First-principles data

[r²SCANh] monoclinic Bi8Ga15IrO36 (space group P2): unit cell volume (60 atoms) = 779.4 Å³